beta-W by DFT-r2SCAN -> nearest neighbours (W–W) 2.53 Å
GaZr2Te4 in C2/m by r2SCAN+rVV10 -> nearest neighbours (Zr–Te) 2.89 Å, nearest neighbours (Ga–Te) 3.11 Å
LiCaWF8 in I-4 by r2SCAN+U -> nearest neighbours (Li–F) 1.88 Å, nearest neighbours (W–F) 1.97 Å, nearest neighbours (Ca–F) 2.32 Å
Ca2PtIn8 in P4/mmm by DFT-r2SCAN -> nearest neighbours (Pt–In) 2.80 Å, nearest neighbours (In–In) 3.02 Å, nearest neighbours (Ca–In) 3.23 Å
InH4F in C2/c by r2SCAN+rVV10 -> nearest neighbours (H–H) 0.74 Å, nearest neighbours (In–F) 2.16 Å
In2O(AsO4) in P-1 by DFT-r2SCAN -> nearest neighbours (As–O) 1.68 Å, nearest neighbours (In–O) 2.13 Å
Y2PtAs2 in P63mc by DFT-r2SCAN -> nearest neighbours (Pt–As) 2.46 Å, nearest neighbours (Y–As) 2.95 Å
RbKAl2Cl8 in R-3 by r2SCAN+rVV10 -> nearest neighbours (Al–Cl) 2.14 Å, nearest neighbours (K–Cl) 3.15 Å, nearest neighbours (Rb–Cl) 3.45 Å
BaSrAg2In2 in P-3m1 by DFT-r2SCAN -> nearest neighbours (Ag–In) 2.84 Å, nearest neighbours (Sr–Ag) 3.44 Å, nearest neighbours (Ba–In) 3.71 Å
Bi2CuO4 in I4cm by DFT-r2SCAN -> nearest neighbours (Cu–O) 1.93 Å, nearest neighbours (Bi–O) 2.20 Å
Ca5Pt3 in I4/mcm by DFT-r2SCAN -> nearest neighbours (Pt–Pt) 2.70 Å, nearest neighbours (Ca–Pt) 2.93 Å
ScAuP2 in P4/nmm by DFT-r2SCAN -> nearest neighbours (Au–Au) 2.64 Å, nearest neighbours (P–P) 2.64 Å, nearest neighbours (Au–P) 2.73 Å, nearest neighbours (Sc–P) 2.76 Å
NaCuThSe3 in Cmcm by r2SCAN+rVV10 -> nearest neighbours (Cu–Se) 2.43 Å, nearest neighbours (Th–Se) 2.90 Å, nearest neighbours (Na–Se) 3.07 Å
PbCuF5 in C2/c by DFT-r2SCAN -> nearest neighbours (Cu–F) 1.87 Å, nearest neighbours (Pb–F) 2.32 Å
KCu3P3O8F6 in C2/c by DFT-r2SCAN -> nearest neighbours (P–O) 1.48 Å, nearest neighbours (P–F) 1.56 Å, nearest neighbours (Cu–F) 1.86 Å, nearest neighbours (Cu–O) 1.94 Å, nearest neighbours (K–O) 2.68 Å
La4Y5 in I4/mmm by DFT-r2SCAN -> nearest neighbours (Y–Y) 3.55 Å, nearest neighbours (La–La) 3.61 Å, nearest neighbours (La–Y) 3.68 Å
RbLa2Cl6 in C2/c by r2SCAN+rVV10 -> nearest neighbours (La–Cl) 2.83 Å, nearest neighbours (Rb–Cl) 3.17 Å
NbGe in Cmcm by DFT-r2SCAN -> nearest neighbours (Nb–Ge) 2.63 Å
Pd2NbIn in P4/mmm by DFT-r2SCAN -> nearest neighbours (Pd–Nb) 2.83 Å, nearest neighbours (Pd–In) 2.85 Å
Zr4CoCu in P4/mcc by DFT-r2SCAN -> nearest neighbours (Co–Co) 2.68 Å, nearest neighbours (Cu–Cu) 2.68 Å, nearest neighbours (Zr–Co) 2.69 Å
Cr4RuRh in F-43m by DFT-r2SCAN -> nearest neighbours (Cr–Cr) 2.34 Å, nearest neighbours (Cr–Rh) 2.75 Å, nearest neighbours (Cr–Ru) 2.75 Å
Ag2OF2 in C2/m by DFT-r2SCAN -> nearest neighbours (O–O) 1.25 Å, nearest neighbours (Ag–O) 2.31 Å, nearest neighbours (Ag–F) 2.38 Å
Ca2Zr7O16 in R-3 by DFT-r2SCAN -> nearest neighbours (Zr–O) 2.03 Å, nearest neighbours (Ca–O) 2.43 Å
KCuCrF6 in Pnma by r2SCAN+U -> nearest neighbours (Cu–F) 1.87 Å, nearest neighbours (Cr–F) 1.90 Å, nearest neighbours (K–F) 2.81 Å